Within r²SCAN+D4, Br2MoO4Zn2 (space group #5) is found to have a cell volume V of 406.8 Å³, a number of atoms in the cell of 18 and a volume per atom of 22.60 Å³.

AgAlAu (space group #187) was studied in r2SCAN, where its unit cell volume equals 50.52 Å³ and its number of atoms in the cell equals 3.

LiF3 (space group R-3m) was studied in WC (remark: doubtful: it relaxed to a cell whose proportions differ from the given one's by over 8%), where its unit cell volume (hexagonal axes) equals 129.4 Å³ and its number of atoms in the cell equals 12.

Ba3Y4O9 (space group R3) was studied in SevenNet-l3i5 (machine-learned potential), where its conventional cell volume (hexagonal axes, Z = 3) equals 845.4 Å³ and its volume per atom equals 17.61 Å³.